{"compound": "Ga3Li3Pd2PtZr3", "space_group": "Imm2", "method": "PET-OMat-S+D3(BJ) (machine-learned potential)", "volume of the conventional unit cell [Å³]": 367.1, "number of atoms in the cell": 24}
{"compound": "BCNa", "space_group": "P-6m2", "method": "r2SCAN+rVV10", "cell volume V (Z = 1) [Å³]": 28.23}
{"compound": "Ba3Mg2CdO6", "space_group": "C2", "method": "MACE-MPA-0+D3(BJ) (machine-learned potential)", "cell volume V [Å³]": 431.9, "number of formula units Z": 2}
{"compound": "Cr2O6Sr3", "space_group": "I4/mmm", "method": "DFT-r2SCAN", "unit cell volume (22 atoms) [Å³]": 299.5}
{"compound": "Mg3Rh4V", "space_group": "R-3m", "method": "DFT-r2SCAN", "volume of the unit cell (hexagonal axes) [Å³]": 343.2, "number of formula units Z": 3}
{"compound": "AgZn5", "space_group": "Cmmm", "method": "HSE12s", "conventional cell volume (12 atoms) [Å³]": 187.0}
{"compound": "CdZnS2", "space_group": "I-42d", "method": "r2SCAN+D3(BJ)", "unit cell volume [Å³]": 350.8, "number of atoms in the cell": 16}
{"compound": "BaLa2O2", "space_group": "I4/mmm", "method": "DFT-r2SCAN", "conventional cell volume (10 atoms) [Å³]": 339.5}